DFT results

We ran r2SCAN on Hf$_2$TaVN$_2$ (space group #99) and found that its magnetic moment is 0.00 μB per formula unit.
When SiAsSe (space group #52) is calculated with HSE06+D3, the magnetic moment is 0.00 μB per formula unit.
We ran r2SCAN on TiVO$_4$ (space group #12) and found that its magnetic moment is 1.00 μB per formula unit.
When KLa$_2$FeO$_6$ (space group #148) is calculated with HSE06 (remark: another spin order may be lower), the magnetic moment is 3.0 μB per formula unit.
When CsNiO2 (space group I-42d) is calculated with r2SCAN+U, the magnetic moment is 0.00 μB per formula unit.
When MnSe$_2$ (manganese diselenide) (space group #166) is calculated with r2SCAN+rVV10, the magnetic moment is 3.0 μB per formula unit.
We ran r2SCANh on BeAl$_2$S$_4$ (space group #7) and found that its magnetic moment is 0.00 μB per formula unit.
We ran LAK on MoPt$_3$ (space group #221) and found that its magnetic moment is 2.21 μB per formula unit.
We ran r2SCAN+rVV10 on MgSb (space group #61) and found that its magnetic moment is 0.00 μB per formula unit.
We ran r2SCAN+rVV10 on Cs$_4$CaH$_4$S (space group #87) and found that its magnetic moment is 0.00 μB per formula unit.
We ran r2SCAN on CuPd$_4$O$_8$ (space group #160) and found that its magnetic moment is 0.37 μB per formula unit.
When Ir$_4$Co$_6$AgRh (space group #42) is calculated with GAM (remark: another spin order may be lower), the magnetic moment is 12.85 μB per formula unit.
We ran r2SCAN on Hf$_2$TaC$_2$Te (space group #164) and found that its magnetic moment is 0.00 μB per formula unit.
When VPd$_7$ (space group #225) is calculated with PBEsol (remark: another spin order may be lower), the magnetic moment is 1.12 μB per formula unit.
We ran r2SCAN on Ba$_3$Sn$_2$ (space group #96) and found that its magnetic moment is 0.00 μB per formula unit.
We ran r2SCAN on ThW$_2$O$_8$ (thorium tungstate) (space group #87) and found that its magnetic moment is 0.00 μB per formula unit.
We ran HSE06 on MgCdO$_2$ (space group #122) and found that its magnetic moment is 0.00 μB per formula unit.
We ran HSE06 on Li$_2$HfO$_3$ (lithium hafnate) (space group #15) and found that its magnetic moment is 0.00 μB per formula unit.
When W$_2$RuCo$_3$ (space group #166) is calculated with TM (remark: another spin order may be lower), the magnetic moment is 4.02 μB per formula unit.
We ran r2SCANh on Ba$_8$Cr$_7$SbF$_{40}$ (space group #1) (remark: the magnetic order is undecided) and found that its magnetic moment is 3.00 μB per formula unit.
When TiV$_2$CrN$_4$ (space group #65) is calculated with PBEsol (remark: doubtful), the magnetic moment is 0.32 μB per formula unit.
When Y$_5$Au (space group #12) is calculated with r2SCAN, the magnetic moment is 1.51 μB per formula unit.
When NbRhPb (space group #216) is calculated with r2SCAN, the magnetic moment is 0.00 μB per formula unit.
When ScCo3Zn9 (space group C2/m) is calculated with r2SCAN (remark: the magnetic order is undecided), the magnetic moment is 4.11 μB per formula unit.